We ran r²SCAN on CaFeOSe (Pnma) and found that its vibrational contribution to the free energy at 50 K is 42 meV atom⁻¹, its vibrational contribution to the free energy at 100 K is 39 meV atom⁻¹, its vibrational contribution to the free energy at 200 K is 23 meV atom⁻¹, its vibrational contribution to the free energy at 298 K is -3 meV atom⁻¹, its vibrational contribution to the free energy at 600 K is -122 meV atom⁻¹ and its vibrational contribution to the free energy at 1000 K is -338 meV atom⁻¹.